First-principles data

Ho3Cu4Sn4 (space group No. 12) was studied in r²SCAN, where its Im ε_inter at ħω = 3 eV equals 18 and its Im ε_inter at ħω = 5 eV equals 8.5.
HfNi4Zn8 (space group No. 139) was studied in r²SCAN, where its Im ε_inter at ħω = 3 eV equals 14 and its Im ε_inter at ħω = 5 eV equals 6.8.